Simulation summary

VCuSn4 in P4/mcc by r2SCAN -> V-3d N(E_F) per eV per V atom 1.07, Cu-3d N(E_F) per eV per Cu atom 0.14, Sn-5s N(E_F) per eV per Sn atom 0.10, Sn-5p N(E_F) per eV per Sn atom 0.34
Sn(SO3)2 in P21/c by r2SCAN -> ⟨q_Bader⟩(Sn) 2.70 e, ⟨q_Bader⟩(S) 2.66 e, ⟨q_Bader⟩(O) -1.34 e
Ca3Pd9B2As in P-3m1, trigonal by r2SCAN -> L* value 78, color coordinate a* -4, CIE b* 6, chroma (C*_ab) 7
AgGa2Al5 in I4/mmm, tetragonal by r2SCAN -> ρλ product along the least favorable axis 8.97 ×10⁻¹⁶ Ω m²
RhPd9Pt2 in P4/mmm, tetragonal by r2SCAN -> G 65.4 GPa, Young's modulus (Y) 177 GPa, Poisson's ratio ν 0.35, volumetric mass density 13.4 g/cm^3, incompressibility K 199 GPa, universal anisotropy factor A_U 0.97
CaLaMgAl2Si3O12(OH) in P21/m by r2SCAN -> highest phonon frequency ω_max 3318 cm^-1, highest longitudinal-optic mode frequency at the Brillouin zone centre 3318 cm^-1, first moment of the normalized phonon density of states 527 cm^-1, Debye temperature from the mean phonon frequency 1011 K, maximum phonon gap 2169 cm^-1, E_ZPE 98.1 meV per atom
ScAuSi in P-6m2, hexagonal, electrons by r2SCAN + SOC (remark: The undoped crystal's own electrons and holes change the coefficient by 10 μV/K or more up to 10²¹ per cm³ at 300 K, up to 10²¹ at 600 K and up to 10²¹ at 900 K, and the second set's often at heavier doping and lower temperature too. Those values, of which some even have their sign reversed, hang on the overlap, and on giving electrons and holes the same relaxation time. r2SCAN can close a real gap. HSE06 gives these bands no gap) -> thermoelectric power at 600 K and a carrier density of 1e+18 cm⁻³ 0 μV/K, thermoelectric power at 600 K and a carrier density of 1e+19 cm⁻³ 0 μV/K, thermoelectric power at 600 K and a carrier density of 1e+20 cm⁻³ -4 μV/K, thermoelectric power at 600 K and a carrier density of 1e+21 cm⁻³ -29 μV/K
MgAgSn in I4/mmm, (110) surface, 6.8 Å film by r2SCAN+SOC -> electronic density of states near the Fermi level (within about 0.2 eV) 0.496 states/eV per atom
PdAg12Au3 in P4/mmm, tetragonal by r2SCAN -> ε_2^inter(0.5 eV) 76, ε_2^inter(0.75 eV) 32, ε_2^inter(1 eV) 12, ε_2^inter(1.25 eV) 5.4, ε_2^inter(1.5 eV) 3.2, ε_2^inter(2 eV) 3.2
Ba2TeI2 in P-3m1 by r2SCAN+rVV10 -> shortest Ba–I distance 3.43 angstrom, shortest Ba–Te distance 3.54 angstrom
Ti3Ir4Al in Pmma, orthorhombic, 193Ir Mössbauer spectrum by r2SCAN -> average Mössbauer isomer shift (IS) referenced to iridium metal 0.91 mm/s
Y2Mo2O7 in I4_1/a, tetragonal by r2SCAN+U, an upper bound -> energy gain from the polar distortion 0.0 meV per atom, barrier height ΔE for switching the polarization from +P to −P 0.0 meV per atom
LaNiSiN in P4/nmm, tetragonal by PBEsol -> bulk modulus B_0 151 GPa
PdCo3SiGe3 in Cm, monoclinic by TM -> electronic density of states near the Fermi level (within about 0.4 eV) 0.570 states/eV per atom
CsNaOsO4 in I-4 by PBEsol -> calculated direct gap E_g,dir 1.209 eV
PbGaAlSe4 in P4/nbm, tetragonal, in the unit cell of PbGaAlS4 by MACE-MPA-0 (machine-learned potential) -> minimum optical phonon frequency ω_min at the Γ point (imaginary modes negative) 15.62 cm^-1
C24H40FeN2O4 in P-1, triclinic by r2SCAN+rVV10 -> C 2p orbital occupancy per atom 2.9, occupied C 2p band center relative to the valence band maximum -5.44 eV, O 2p orbital occupancy per atom 4.7, occupied O 2p band center relative to the valence band maximum -3.73 eV
Ag5Si2S7 in Cc, monoclinic by r2SCAN -> elastic stiffness constant C11 81.8 GPa, elastic stiffness constant C12 45.7 GPa, elastic stiffness constant C13 54.6 GPa, elastic stiffness constant C22 57.6 GPa, elastic stiffness constant C23 43.0 GPa, elastic stiffness constant C33 80.5 GPa
Gd2Cu2Tl in Cmmm, orthorhombic by r2SCAN -> Gd-5d N(E_F) per eV per Gd atom 0.98, Gd-4f N(E_F) per eV per Gd atom 0.046, Cu-3d N(E_F) per eV per Cu atom 0.10, Tl-6s N(E_F) per eV per Tl atom 0.036, Tl-6p N(E_F) per eV per Tl atom 0.59
LiBe2AlO4 in P3m1, trigonal by AFQMC on cohesion (against r2SCAN) -> AFQMC correction to the cohesive energy -0.04 eV atom⁻¹
Sc2Ru3Al in Cmmm, orthorhombic by r2SCAN -> ω_p 5.50 eV, RMS Fermi velocity 4.76 ×10⁵ m/s, ρ_0λ product 8.76 ×10⁻¹⁶ Ω m², minimum plasma energy ħω_p 5.00 eV, maximum Drude plasma frequency 5.97 eV, resistivity scaling figure of merit ρλ for the best axis 7.98 ×10⁻¹⁶ Ω m²
InGaPSb in P3m1, +4.5% shear strain between [0001] and [1-100] by PBEsol -> minimum optical phonon frequency ω_min at the Γ point (imaginary modes negative) 42.30 cm^-1
KAuSn in C2/m by r2SCAN -> volume 30.4 Å3/atom
Cu2PdO4 in P-1 by r2SCAN -> elastic stiffness constant C45 -9.2 GPa, elastic stiffness constant C46 -0.9 GPa, elastic stiffness constant C56 -5.4 GPa
Ta3MoSnP3 in Amm2 by r2SCAN+D3(BJ)-ATM -> volume 16.7 Å3/atom
Sc2Hf2Co3 in R-3m by r2SCAN -> ω_p 2.93 eV, RMS Fermi velocity 3.31 ×10⁵ m/s, ρ_0λ product 22.4 ×10⁻¹⁶ Ω m², minimum plasma energy ħω_p 1.31 eV, maximum Drude plasma frequency 3.47 eV, resistivity scaling figure of merit ρλ for the best axis 16.2 ×10⁻¹⁶ Ω m²
Na5InO4 in Pmmn, (010) surface, 11.4 Å film by HSE06 -> surface energy σ 0.72 J/m²
YIrAl4Ge2 in R-3m, rhombohedral by r2SCAN -> Y-4d N(E_F) per eV per Y atom 0.16, Ir-5d N(E_F) per eV per Ir atom 0.25, Al-3p N(E_F) per eV per Al atom 0.22, Ge-4s N(E_F) per eV per Ge atom 0.008, Ge-4p N(E_F) per eV per Ge atom 0.19
La12Cu5Ga in Immm, orthorhombic by r2SCAN -> DOS(E_F) 1.29 per eV per atom
zinc-blende BeSe in F-43m, holes by HSE06 + SOC -> (PF/τ)_max (300 K) 7.0 ×10¹⁰ W/(m K² s), (PF/τ)_max (600 K) 24 ×10¹⁰ W/(m K² s), (PF/τ)_max (900 K) 51 ×10¹⁰ W/(m K² s)
K3Tl3SrI8 in R-3m, rhombohedral by r2SCAN+rVV10 -> main component V_zz of the EFG tensor at Sr -0.098 ×10²¹ V/m², η_Q(Sr) 0.00, Sr quadrupolar coupling constant C_Q (absolute value) 0.723 MHz, highest Sr NQR frequency 0.120 MHz
SrPt2InGe in P2_1/m, monoclinic by r2SCAN -> Ge 4s orbital occupancy per atom 1.5, band center ε_4s − E_F of occupied Ge states -9.22 eV, Ge 4p orbital occupancy per atom 3.0, band center ε_4p − E_F of occupied Ge states -3.88 eV